{"compound": "thallium arsenic selenide (Tl₃AsSe₃)", "space_group": "R3m", "system": "at the r2SCAN+rVV10 geometry", "method": "G0W0 from r2SCAN", "calculated energy gap [eV]": 1.41, "measured": "band gap 1.3 eV"}
{"compound": "Y4Te3", "space_group": "R-3m", "method": "HSEsol", "calculated energy gap [eV]": 0.00}
{"compound": "CsMgCd₃As₃", "space_group": "Pmm2", "method": "HSE06", "calculated energy gap [eV]": 1.16}
{"compound": "Ba₂SrThSe₇", "space_group": "Imm2", "method": "HSE06", "calculated energy gap [eV]": 1.53}
{"compound": "RbK₂VBr₆", "space_group": "R3", "method": "HSE06", "calculated energy gap [eV]": 2.91}
{"compound": "CaPS3", "space_group": "R-3", "system": "+4.5% uniaxial strain along [1-100], other dimensions held", "method": "HSE06+D3", "calculated energy gap [eV]": 3.81}
{"compound": "K₂BaMnV₂O₈", "space_group": "P-3m1", "method": "HSE06", "calculated energy gap [eV]": 4.06}
{"compound": "Li4CaBi2", "space_group": "R-3m", "method": "HSE06", "calculated energy gap [eV]": 1.01}
{"compound": "BaSrGeAs2", "space_group": "P21", "method": "r2SCAN0", "calculated energy gap [eV]": 1.64}
{"compound": "Ag8BiSe6", "space_group": "R-3", "method": "r²SCAN", "calculated energy gap [eV]": 0.00}
{"compound": "Rb₄MgF₆", "space_group": "R-3c", "method": "HSE06", "calculated energy gap [eV]": 7.72}
{"compound": "NdPaC₂", "space_group": "I4₁/amd", "method": "HSE06", "remark": "4f levels left out", "calculated energy gap [eV]": 0.00}